First-principles data

- La<sub>4</sub>Cu<sub>2</sub>S<sub>3</sub> [P-3m1]: DFT (r2SCAN) formation energy -1.66 eV/atom
- Nb<sub>2</sub>MoO<sub>3</sub> [P4/mmm]: DFT (r2SCAN) formation energy -1.97 eV/atom
- CsUO<sub>3</sub>I [Cmcm]: DFT (r2SCAN) formation energy -2.76 eV/atom
- ordered In<sub>0.2</sub>Al<sub>0.8</sub>P [Pna2<sub>1</sub>]: r²SCANh formation energy -0.69 eV/atom
- Tl<sub>4</sub>MoO<sub>5</sub> [R3]: DFT (r2SCAN) formation energy -1.31 eV/atom
- TaRuRhTi [P4mm]: DFT (r2SCAN) formation energy -0.61 eV/atom
- MgTeO<sub>3</sub> (magnesium tellurite) [P2<sub>1</sub>/c]: DFT-PBE formation energy -1.73 eV/atom
- Ca<sub>3</sub>Be<sub>23</sub>Si<sub>4</sub> [P321]: DFT (r2SCAN) formation energy 0.00 eV/atom
- IrSi<sub>3</sub> (iridium trisilicide) [P6<sub>3</sub>/mmc]: DFT (r2SCAN) formation energy 0.21 eV/atom
- Ca<sub>6</sub>YIr<sub>2</sub> [C2/c]: DFT-PBE formation energy -0.35 eV/atom
- KSrBiF<sub>6</sub> [Imm2]: hybrid DFT (HSE06) formation energy -3.11 eV/atom
- HfIr [F-43m]: DFT-PBE formation energy 0.23 eV/atom; vs expt.: HfIr (phase not stated): formation enthalpy = -196.1 kJ/mol (crystal structure not reported)
- ordered Sr<sub>0.5</sub>Ca<sub>0.5</sub>Hg [P4/mmm], non-spin-polarized: DFT (r2SCAN) formation energy -0.59 eV/atom
- Si2O3(SO4) [C2]: r²SCAN0 formation energy -2.33 eV/atom
- NiPtO<sub>3</sub> [Cmmm]: r²SCAN+U formation energy -0.90 eV/atom
- ThIr<sub>2</sub>BeSi [I4mm]: DFT (r2SCAN) formation energy -0.98 eV/atom